[r2SCAN meta-GGA] Ba2Pt3RhSb4 in P-4m2: reflectance (450 nm) = 37 %, reflectance (550 nm) = 45 %, reflectance (633 nm) = 46 %, reflectance (650 nm) = 48 %
[r2SCAN meta-GGA] Ba3O7Sb2 in I4/mmm: reflectance (450 nm) = 9 %, reflectance (550 nm) = 5 %, reflectance (633 nm) = 1 %, reflectance (650 nm) = 0.0 %
[r2SCAN meta-GGA] AgGa4Ir3Sr2 in P-4m2: reflectance (450 nm) = 57 %, reflectance (550 nm) = 57 %, reflectance (633 nm) = 59 %, reflectance (650 nm) = 60 %
[r2SCAN meta-GGA] MgNi4Sn in F-43m: reflectance (450 nm) = 49 %, reflectance (550 nm) = 53 %, reflectance (633 nm) = 63 %, reflectance (650 nm) = 64 %
[r2SCAN meta-GGA] Hf3In in Pm-3m: reflectance (450 nm) = 53 %, reflectance (550 nm) = 57 %, reflectance (633 nm) = 66 %, reflectance (650 nm) = 67 %
[r2SCAN meta-GGA] InMg4 in I4/m: reflectance (450 nm) = 88 %, reflectance (550 nm) = 88 %, reflectance (633 nm) = 88 %, reflectance (650 nm) = 88 %
[r2SCAN meta-GGA] B2Ru5SnTa2 in P4/mbm: reflectance (450 nm) = 52 %, reflectance (550 nm) = 52 %, reflectance (633 nm) = 53 %, reflectance (650 nm) = 52 %
[r2SCAN meta-GGA] AlLa2OY in P4/mmm: reflectance (450 nm) = 54 %, reflectance (550 nm) = 58 %, reflectance (633 nm) = 64 %, reflectance (650 nm) = 64 %
[r2SCAN meta-GGA] AuFeHf2 in P4/mmm: reflectance (450 nm) = 47 %, reflectance (550 nm) = 44 %, reflectance (633 nm) = 46 %, reflectance (650 nm) = 48 %
[r2SCAN meta-GGA] CSbTi3 in Cmcm: reflectance (450 nm) = 41 %, reflectance (550 nm) = 45 %, reflectance (633 nm) = 48 %, reflectance (650 nm) = 49 %
[r2SCAN meta-GGA] AuMg2Pd in P4/mmm: reflectance (450 nm) = 68 %, reflectance (550 nm) = 74 %, reflectance (633 nm) = 82 %, reflectance (650 nm) = 83 %
[r2SCAN meta-GGA] C2GeHf4Si in P-6m2: reflectance (450 nm) = 51 %, reflectance (550 nm) = 50 %, reflectance (633 nm) = 49 %, reflectance (650 nm) = 48 %